Simulation summary

r2SCAN run on Pt3Au2 in R-3m finished: resistivity times mean free path along worst axis = 10.1 ×10⁻¹⁶ Ω m²
r2SCAN shifted to the HSE06 gap run on Rb3NdTm2O6 in C2/m finished: refractive index at long wavelengths = 1.83, electronic permittivity = 3.36, refractive index at 589 nm = 1.86, birefringence at long wavelengths = 0.065, birefringence at 589 nm = 0.070, Abbe number = 41
r2SCAN+rVV10 run on BaBi4O6Br2 in I4/mmm finished: electrons per atom (filled shells, Ba 5p) = 5.9, band centre from the Fermi level (filled shells, Ba 5p) = -10.27 eV, electrons per atom (filled shells, Bi 6s) = 1.7, band centre from the Fermi level (filled shells, Bi 6s) = -9.96 eV, electrons per atom (filled shells, Bi 6p) = 1.5, band centre from the Fermi level (filled shells, Bi 6p) = -4.63 eV
r2SCAN+U run on CoPt3O6 in Cmmm finished: mean Bader basin volume (Co) = 9.8 Å³, mean Bader basin volume (Pt) = 14.3 Å³, mean Bader basin volume (O) = 9.8 Å³
r2SCAN run on MgPt7Ge2 in I4/mmm finished: states at the Fermi level per eV per atom of its element (Pt 5d) = 0.47, states at the Fermi level per eV per atom of its element (Ge 4s) = 0.070, states at the Fermi level per eV per atom of its element (Ge 4p) = 0.27
r2SCAN+rVV10 and r2SCAN run on ordered Cd0.5Zn0.5Se in I-42d finished: electron Frohlich coupling = 0.376, electron polaron binding = 10 meV, electron polaron mass = 0.12 m_e, hole Frohlich coupling = 0.898, hole polaron binding = 25 meV, mean longitudinal polar phonon = 28 meV
PBEsol run on CaCePd2As2 in Pmma, -2.4% uniaxial strain along [001] finished: lattice constant a = 7.689 Å, lattice constant b = 4.360 Å, lattice constant c = 7.227 Å, density = 7.443 g/cm³, mean distance to the nearest neighbour = 2.648 Å, shortest distance from Pd to its first shell of neighbours = 2.439 Å
r2SCAN run on SrAl2Sn2 in P-3m1 finished: nearest neighbours (Al–Sn) = 2.75 Å, nearest neighbours (Sr–Sn) = 3.36 Å
HSE06 run on TiVO3 in R3c finished: calculated band gap = 1.04 eV
r2SCAN+rVV10 run on Sb4AsTe7 in P-3m1, Mössbauer hyperfine parameters of 121Sb finished: mean isomer shift against InSb = -5.68 mm/s
PET-MAD-S 1.6 (machine-learned potential) run on BaInBi in P3m1 finished: volume = 37.6 Å³ per atom
r2SCAN run on Ca3Ag4Si3 in Immm finished: calculated band gap = 0.00 eV
r2SCAN run on AuAlCr4S8 in F-43m finished: elastic constant (C11) = 143 GPa, elastic constant (C12) = 74.4 GPa, elastic constant (C44) = 44.5 GPa
HSE06 run on RbF4 in P1 finished: calculated band gap = 3.83 eV
PBEsol+D3 run on AgSCO3F3 in R-3 (remark: doubtful: it includes the strain energy of another functional's geometry) finished: formation energy = -1.28 eV per atom
r2SCAN+rVV10 shifted to the HSE06 gap run on La3AgSiTe7 in P63 finished: calculated onset above band gap = 0.36 eV, onset of direct absorption at 10 per μm = 2.39 eV, direct absorption at 589 nm = 2.2 per μm, efficiency of an ideal solar cell 0.5 μm thick by direct absorption = 18.9 %
r2SCAN run on orthorhombic Bi2SiO5 in Cmc2_1, at 300 K finished: median speed (heat carriers along the best direction) = 2.6 km/s, median lifetime (heat carriers along the best direction) = 0.88 ps
r2SCAN+U run on CuGa2O4 in P4_122 finished: calculated band gap = 2.14 eV; vs lab value: CuGa2O4 (amorphous): optical gap 3.59 eV (film, as-deposited by RF sputtering, not crystallized, Tauc plot)
PBEsol run on half-Heusler TiIrAs in F-43m finished: bulk modulus = 187 GPa
r2SCAN+rVV10 run on Na5AtBr4 in C2/m finished: electron effective mass = 0.30 electron masses
r2SCAN+U run on CrTiAsO6 in P-31c finished: energy above hull = 84 meV/atom, density = 5.09 g/cm³
r2SCAN run on MgMnPt2 in P4/mmm finished: wavelength (dip in reflectance) = 400 nm, reflectance (dip in reflectance) = 44 %
HSE06 run on pyrite-type RuS2, chlorine on the sulfur site (ClS) finished: transition level above valence band (+1/0) = 1.37 eV, transition level below conduction band (+1/0) = 0.37 eV
r2SCAN run on CaMg8Al4 in I4/mmm finished: plasma frequency = 4.75 eV, rms Fermi velocity = 6.91 ×10⁵ m/s, resistivity times mean free path = 16.4 ×10⁻¹⁶ Ω m², lowest plasma frequency = 4.14 eV, highest plasma frequency = 5.79 eV, resistivity times mean free path along best axis = 11.9 ×10⁻¹⁶ Ω m²
r2SCAN+rVV10 run on CsAgCl3 in I4/mmm finished: density = 4.29 g/cm³
r2SCAN run on YRhSn in Pnma finished: resistivity times mean free path along worst axis = 28.6 ×10⁻¹⁶ Ω m²
r2SCAN+rVV10 run on RbAuUTeSe2 in Cmcm finished: formation energy = -1.13 eV per atom
WC run on CsNiS2 in R-3m finished: calculated band gap = 0.00 eV
HSE06 run on AsPO4 in R3 finished: calculated band gap = 5.90 eV
r2SCAN+SOC run on laurionite-type Sr(OH)I, hole carriers finished: Seebeck coefficient at 300 K (doping 1e+18 per cm³) = 652 μV/K, Seebeck coefficient at 300 K (doping 1e+19 per cm³) = 456 μV/K, Seebeck coefficient at 300 K (doping 1e+20 per cm³) = 268 μV/K, Seebeck coefficient at 300 K (doping 1e+21 per cm³) = 90 μV/K
r2SCAN+SOC run on Co4Ir5 in Immm finished: orbital moments (spins along c, Co) = 0.080 μB
r2SCAN+U run on Mg2CoTa2O8 in C2/c finished: shear modulus = 70 GPa, Young's modulus = 183 GPa